Simulation summary

Compound & Space group & Method & Result \\
\hline
FrCdI3 & C2/m, no. 12 & r2SCAN+D3(BJ)-ATM & volume of the conventional unit cell (20 atoms) 952.0 Å³ \\
Cd2Zn3S5 & Cm, no. 8 & SevenNet-l3i5 (machine-learned potential) & volume of the conventional unit cell 448.4 Å³; number of formula units Z 2 \\
HfZr4S10 & I4/m, no. 87 & PBEsol & volume of the conventional unit cell 590.0 Å³; number of formula units Z 2 \\
tungsten sulfoselenide (WSeS) & Cm, no. 8 & rev-vdW-DF2 & volume of the conventional unit cell (18 atoms) 349.1 Å³ \\
wakefieldite (yttrium orthovanadate) & - & r2SCAN+rVV10 & volume of the conventional unit cell (Z = 4) 316.6 Å³; volume per atom 13.19 Å³ \\
rock-salt ScN & Fm-3m & PW91 & volume of the conventional unit cell 91.91 Å³; number of atoms in the cell 8 \\
Ga8Te2Se3S3 & P3m1, no. 156 & PET-MAD-S 1.6+D3(BJ) (machine-learned potential) & volume of the conventional unit cell (16 atoms) 392.9 Å³ \\
AgCrP2Se6 & C2, no. 5 & r2SCAN+rVV10 & volume of the conventional unit cell (20 atoms) 465.8 Å³; volume per atom 23.29 Å³ \\
Lu14ZrTe18 & P-1 & r2SCAN+rVV10 & volume of the conventional unit cell (33 atoms) 947.4 Å³ \\
CuScS2 & P3m1, no. 156 & r²SCAN & volume of the conventional unit cell 72.44 Å³; number of atoms in the cell 4 \\
YPd4CuGa2 & P4/mmm & PBEsol & volume of the conventional unit cell (Z = 1) 123.2 Å³ \\
Ga5AlP6 & Cm, no. 8 & revPBE & volume of the conventional unit cell (24 atoms) 517.7 Å³; volume per atom 21.57 Å³ \\